First-principles data

* Sr2P4O12·6H2O (P-1, No. 2): DFT (r2SCAN) mean Bader basin volume (Sr) 16.9 Å³, mean Bader basin volume (H) 1.9 Å³, mean Bader basin volume (P) 3.0 Å³, mean Bader basin volume (O) 17.0 Å³